Task: estimate the PBEsol result for Ti29S30 (Cm, no. 8).
Answer: volume of the conventional unit cell 1705 Å³, number of atoms in the cell 118 and volume per atom 14.45 Å³

Task: estimate the optB88-vdW result for TiSnAs2Te2 (Imm2, no. 44).
Answer: conventional cell volume (Z = 2) 307.0 Å³

Task: estimate the r²SCAN result for La5CoGa2 (Pbam, no. 55).
Answer: cell volume (Z = 2) 463.0 Å³

Task: estimate the GFN1-xTB (tight binding) result for rock-salt titanium mononitride.
Answer: volume of the conventional unit cell (Z = 4) 73.33 Å³

Task: estimate the PET-OMAD-S (machine-learned potential) result for TiWGeSi3 (P4mm).
Answer: volume of the conventional unit cell 84.07 Å³, number of atoms in the cell 6 and volume per atom 14.01 Å³

Task: estimate the PBEsol result for Hf2TaCo4Ge2Si2 (Imm2, no. 44).
Answer: unit-cell volume (Z = 2) 298.6 Å³ and volume per atom 13.57 Å³

Q: What does LDA give for PtCo5Pd2 (P3m1, no. 156)?
A: The unit cell volume is 95.27 Å³ and the number of formula units Z is 1.

Task: estimate the PET-OMat-S+D3(BJ) (machine-learned potential) result for Sb4Se4BrCl3 (P3m1, no. 156).
Answer: cell volume 341.0 Å³ and number of formula units Z 1

Task: estimate the r²SCAN result for Ta3V8Au (P3m1).
Answer: unit-cell volume 177.8 Å³ and number of formula units Z 1

Task: estimate the MACE-MPA-0 (machine-learned potential) result for B2AlN3 (Cm, no. 8).
Answer: unit cell volume 178.4 Å³ and number of formula units Z 4

Task: estimate the r²SCAN result for Sn6Se2S3 (C2, no. 5).
Answer: unit cell volume 575.4 Å³ and number of atoms in the cell 22

Task: estimate the r2SCAN+rVV10 result for RbTl2HoBr6 (R3).
Answer: conventional cell volume (hexagonal axes, 30 atoms) 1125 Å³

Q: What does PET-OMAD-S (machine-learned potential) give for CdHgTe2 (P3m1, no. 156)?
A: The conventional cell volume is 137.7 Å³ and the number of formula units Z is 1.

Task: estimate the r2SCAN+rVV10 result for Zr2Co2Sn (Cmmm).
Answer: volume of the unit cell (Z = 2) 172.4 Å³

Q: What does r2SCAN+rVV10 give for Ga2PN (P4/mmm, no. 123)?
A: The unit-cell volume is 52.87 Å³, the number of atoms in the cell is 4 and the volume per atom is 13.22 Å³.

Q: What does PBEsol give for MgCdZnO3 (Imm2)?
A: The conventional cell volume is 157.8 Å³, the number of atoms in the cell is 12 and the volume per atom is 13.15 Å³.